First-principles data

- F5 Ni1 Ru1 (space group #15): r2SCAN+U total spin moment 0.00 μB per formula unit
- Eu1 Mg1 Pd1 (space group #62): r2SCAN+rVV10 (remark: the magnetic order is undecided) net magnetic moment per formula unit 7.12 μB
- Co2 Pd13 Ti5 (space group #123): r²SCAN (remark: the magnetic order is undecided) total magnetic moment 0.00 μB per formula unit
- LuSBr (space group Pnma): r2SCANh magnetic moment 0.00 μB per formula unit
- P1 Si5 V3 (space group #5): r²SCAN magnetic moment 0.00 μB per formula unit
- C2 Ce1 Na1 O6 (space group #26): r2SCAN+U total spin moment per formula unit 1.0 μB
- Cu1 P1 Se3 Tl1 (space group #14): r2SCAN+rVV10 magnetic moment per formula unit 0.00 μB
- Au1 Ir2 (space group #227): HSE (remark: another spin order may be lower) total spin moment 1.50 μB per formula unit